Computed values

When monoclinic MgCd₂Sc₆In₃ (C2/m, #12) is calculated with r²SCAN, the unit-cell volume is 532.5 Å³, the number of formula units Z is 2 and the volume per atom is 22.19 Å³.

We ran PET-MAD-S 1.6 (machine-learned potential) on orthorhombic BaSrPdAg₃Ga₄ (I2₁2₁2₁, #24) and found that its unit-cell volume (Z = 4) is 885.1 Å³.

When triclinic Hf₄Zr₂O₁₁ (P1̄, #2) is calculated with r²SCAN, the unit-cell volume (Z = 2) is 416.8 Å³.

When tetragonal ZrV₂ (I4/mmm, #139) is calculated with SCAN+rVV10, the unit-cell volume is 98.31 Å³ and the number of formula units Z is 2.

When trigonal AlAsSiS (P3m1, #156) is calculated with r2SCAN+D3(BJ), the unit-cell volume (Z = 1) is 89.67 Å³.

We ran BEEF-vdW on triclinic Rb₂In₂(Te₄O₁₀)(TeO₃)₂ (P1̄, #2) and found that its unit-cell volume (Z = 1) is 484.9 Å³.

We ran r2SCAN+rVV10 on trigonal Hg₂TaNbH₂S₄ (P3m1, #156) and found that its unit-cell volume (10 atoms) is 174.6 Å³ and its volume per atom is 17.46 Å³.

When trigonal Zr₃AsN₃ (P3̄1m, #162) is calculated with r²SCAN, the unit-cell volume (Z = 2) is 228.8 Å³ and the volume per atom is 16.34 Å³.